At the r²SCAN level, Ti₅TaC₅O (C2/m, #12) shows a conventional cell volume (Z = 2) of 246.0 Å³.
At the GGA-PBEsol level, SiO₂ (P6₂22, #180) shows a conventional cell volume of 123.8 Å³ and a number of atoms in the cell of 9.
At the non-SCC DFTB (tight binding) level, SiC (P6₃/mmc, #194) shows a conventional cell volume of 46.02 Å³, a number of atoms in the cell of 4 and a volume per atom of 11.51 Å³.
According to PET-MAD-S 1.6 (machine-learned potential), ordered W₀.₅Mo₀.₅O₃ (P2₁/m, #11) has a conventional cell volume of 225.4 Å³ and a number of atoms in the cell of 16.
At the HSE level, NbMoB₂ (Pmc2₁, #26) shows a conventional cell volume of 85.55 Å³ and a number of atoms in the cell of 8.
At the r2SCAN+rVV10 level, CsCl-type LiAg (Pm3̄m, #221) shows a conventional cell volume of 30.22 Å³ and a number of formula units Z of 1.
At the revPBE+D3 level, ordered Cs₀.₅Rb₀.₅CdF₃ (Fm3̄m, #225) shows a conventional cell volume (40 atoms) of 763.9 Å³.
At the r²SCAN level, ordered CsRbAuAs₀.₅P₀.₅ (Pm, #6) shows a conventional cell volume of 274.6 Å³ and a number of atoms in the cell of 8.
According to r2SCAN+rVV10, La2GeCl2 (P-3m1) has a conventional cell volume of 144.1 Å³ and a number of formula units Z of 1.
According to MACE-MPA-0 (machine-learned potential), NaLaHf₂O₆ (Amm2, #38) has a conventional cell volume (Z = 2) of 278.9 Å³.
At the r²SCAN level, Mg₂W₃O₈ (P6₃mc, #186) (remark: doubtful: the cells may differ in a second way, such as a distortion that only some of them made, so their differences needn't come from the stated change) shows a conventional cell volume (26 atoms) of 299.2 Å³.
At the GGA-PBEsol level, HfV₄N₅ (Immm, #71) shows a conventional cell volume of 183.1 Å³ and a number of formula units Z of 2.
According to r2SCAN+rVV10, CsMnTe₂ (I4̄m2, #119) has a conventional cell volume (8 atoms) of 294.3 Å³.
At the r²SCAN level, Li₅Fe₃N₄ (Cmmm, #65) shows a conventional cell volume (Z = 2) of 237.6 Å³.
At the rev-vdW-DF2 level, In₂Se₃ (R3m, #160) shows a conventional cell volume (hexagonal axes) of 413.9 Å³ and a number of atoms in the cell of 15.
At the r2SCAN+SOC level, Ti3Pd (Cmcm) shows a conventional cell volume (16 atoms) of 261.5 Å³.
According to GGA-PBEsol, Lu₂ZrRh (P4/mmm, #123) has a conventional cell volume of 85.83 Å³ and a number of formula units Z of 1.
At the r²SCAN level, Sc₂PdCuAl₄ (Amm2, #38) shows a conventional cell volume (16 atoms) of 268.0 Å³.
At the r²SCAN level, KMgZrF₇ (P2₁/c, #14) shows a conventional cell volume (Z = 4) of 542.8 Å³ and a volume per atom of 13.57 Å³.
At the r²SCAN level, YMnTiSn₂ (I4̄m2, #119) (remark: doubtful) shows a conventional cell volume (10 atoms) of 225.8 Å³.
At the r²SCAN level, Zr₂CuAs₃ (P4̄m2, #115) shows a conventional cell volume of 110.9 Å³, a number of formula units Z of 1 and a volume per atom of 18.48 Å³.
At the WC level, PtCu₃ (Pmmm, #47) shows a conventional cell volume (Z = 1) of 50.13 Å³.
According to r2SCAN+D3(BJ), Bi₃SbSe₂Te₄ (Pm, #6) has a conventional cell volume (Z = 1) of 324.8 Å³.
At the HSE level, MgZn3S2Se2 (Pmm2) shows a conventional cell volume of 177.8 Å³, a number of formula units Z of 1 and a volume per atom of 22.23 Å³.
According to r²SCAN, Ta₂O₄TeI (Cm, #8) has a conventional cell volume (32 atoms) of 636.2 Å³.
According to HSEsol, In15GeTe8S16 (Cm) has a conventional cell volume (160 atoms) of 4954 Å³.
At the revPBE level, Dy4GaSbS9 (Aea2) shows a conventional cell volume of 2747 Å³ and a number of atoms in the cell of 120.
According to mBEEF, ScZrS3 (P-6c2) has a conventional cell volume of 223.2 Å³, a number of formula units Z of 2 and a volume per atom of 22.32 Å³.
At the GGA-PBEsol level, Mg₂SnSiN₄ (Ama2, #40) shows a conventional cell volume of 391.4 Å³ and a number of formula units Z of 4.
According to r2SCAN+rVV10, ScTi₂Se₆ (P3̄1m, #162) has a conventional cell volume (9 atoms) of 204.2 Å³.
According to AM05, MgSc₂Ag (Fm3̄m, #225) has a conventional cell volume (Z = 4) of 332.7 Å³ and a volume per atom of 20.79 Å³.
At the r²SCAN level, MnCo₅ (P4/mmm, #123) shows a conventional cell volume of 68.16 Å³ and a number of formula units Z of 1.